{"formula": "rhombohedral ordered Ga1.5Al0.5O3", "sg": "R-3, no. 148", "case": "substitutional Ho on the Ga site, 6c site at fractional coordinates (0, 0, 0.18), growth optimized for forming this defect", "xc": "r2SCAN with HSE06 band edges", "defect formation energy with EF halfway between the VBM and CBM [eV]": 1.65}
{"formula": "monoclinic La2NiSnO6", "sg": "P2_1/c, no. 14", "xc": "r2SCAN+U", "shear modulus G [GPa]": 69.1, "Young's modulus [GPa]": 181, "Poisson ratio (ν)": 0.31, "crystal density [g/cm3]": 7.07, "hydrostatic bulk modulus [GPa]": 158, "elastic anisotropy (universal index)": 0.11}
{"formula": "Heusler MnRh2Sn", "xc": "optPBE-vdW", "wavenumber of the lowest-lying optical phonon at the Brillouin zone centre (negative if imaginary) [cm⁻¹]": 150.5}
{"formula": "tetragonal Fe4Ni15Rh", "sg": "P4/mmm, no. 123", "xc": "r²SCAN", "average volume per atom [Å³/atom]": 11.0}
{"formula": "CsLa(SeO4)2", "sg": "P-3", "xc": "HSE", "calculated bandgap energy [eV]": 6.22}
{"formula": "orthorhombic KZnNpS3", "sg": "Cmcm, no. 63", "xc": "r2SCAN+rVV10", "me* (DOS) [m_e]": 0.44, "300 K effective density of conduction-band states NC [cm^-3]": 7.2e+18, "energy offset of the next same-spin conduction band [eV]": 0.26, "energy distance to the bottom of the conduction band of opposite spin [eV]": 0.30, "hole effective mass [m_e]": 0.96, "valence band DOS mass [m_e]": 2.5}
{"formula": "ScHfRhCu", "sg": "F-43m", "xc": "r²SCAN", "orbital-resolved DOS at EF for Sc 3d (eV⁻¹ per Sc atom)": 0.57, "orbital-resolved DOS at EF for Hf 5d (eV⁻¹ per Hf atom)": 0.97, "orbital-resolved DOS at EF for Rh 4d (eV⁻¹ per Rh atom)": 0.34, "orbital-resolved DOS at EF for Cu 3d (eV⁻¹ per Cu atom)": 0.14}
{"formula": "tetragonal Dy2CdGe2", "sg": "P4/mbm, no. 127", "case": "conduction-band electrons", "xc": "r2SCAN + spin-orbit coupling", "remark": "The undoped crystal's own electrons and holes change the coefficient by 10 μV/K or more up to 10²¹ per cm³ at 300 K, up to 10²¹ at 600 K and up to 10²¹ at 900 K, and the second set's often at heavier doping and lower temperature too. Those values, of which some even have their sign reversed, hang on the overlap, and on giving electrons and holes the same relaxation time. r2SCAN can close a real gap. In the DFT code and without spin-orbit coupling, HSE06 gives these bands no gap", "maximum power factor divided by relaxation time at 300 K [×10¹⁰ W/(m K² s)]": 0.00047}